Calculated properties

[AFQMC on the volume (with the RPA's size correction)] ilmenite-type ZnSnO3 (space group R-3): AFQMC atomic volume = 11.36 Å³ per atom, auxiliary-field quantum Monte Carlo correction to the volume = -0.4 %, B_AFQMC = 157.7 GPa
[AFQMC on the volume (with the RPA's size correction)] HgCs2Te (space group Fm-3m): AFQMC atomic volume = 43.89 Å³ per atom, auxiliary-field quantum Monte Carlo correction to the volume = 1.2 %, B_AFQMC = 14 GPa